Na₂NiO₂ [Cmc2₁, #36] by r2SCAN+U -> u_rms(Na) along a at 298 K 0.106 Å, root-mean-square displacement of sodium atoms along b at 298 K 0.103 Å, Na c-axis RMS displacement at 298 K 0.107 Å, u_rms(Ni) along a at 298 K 0.069 Å, root-mean-square displacement of nickel atoms along b at 298 K 0.074 Å, Ni c-axis RMS displacement at 298 K 0.080 Å
GeHfRu₄Zn₂ [P4/mmm, #123] by r²SCAN -> mean atoms-in-molecules (AIM) charge on Hf 1.63 e, mean atoms-in-molecules (AIM) charge on Ru -0.60 e, mean atoms-in-molecules (AIM) charge on Zn 0.28 e, mean atoms-in-molecules (AIM) charge on Ge 0.21 e
BaBr₈In₆ [P3̄, #147] by r2SCAN+rVV10 -> centroid of the occupied Br 4p PDOS (E_VBM = 0) -2.75 eV
CuO₈Os₃ [Cmmm, #65] by r2SCAN+U -> cell volume per atom 10.6 Å³ per atom